r2SCAN with HSE06 band edges gives Se on Ge's site in Al2GeSe in I-42d (in the growth that favours it most) (remark: further charges may be stable) a defect formation enthalpy with the Fermi energy at midgap of 1.07 eV.